First-principles data

crystal & symmetry & functional & mean AM spin splitting at the HSE06 level [eV] \\
\hline
Co3O4 & Fd-3m & a test of r2SCAN+U's magnetic order (no splitting calculated) & 0.000 \\
MnAs$_{2}$ & I2$_{1}$2$_{1}$2$_{1}$, orthorhombic & a test of r2SCAN's magnetic order (no splitting calculated) & 0.000 \\